Formula; Space group; System; Method; Theoretical VBM–CBM gap [eV]
6H-Ba₃SrTa₂O₉; -; -; HSE06; 5.72
AgCdRhF6; P42nm; -; HSE06; 3.30
Mn₂Al₃Ga₃; C222; -; LDA; 0.00
Au₂MgSiO₄; C2/m; -; PBEsol+D3(BJ); 0.25
MgSnAsP; Cc; -; r²SCANh; 1.84
Y₂Th₂UO₁₀; R-3m; -; HSE06; 3.00
Ca₂La₃Pd₂; C2/m; -; r2SCAN; 0.00
defect chalcopyrite zinc aluminum telluride; -; -; HSE06; 2.53
gadolinium pyrogermanate; P4₁2₁2; -; r2SCAN; 4.50
Ti32C24ON8; Cm; no spin; r2SCAN; 0.00
Ga₃NSb₂; F222; -; HSE06; 0.00
Na3ZrF7; Cm; -; HSE06; 8.59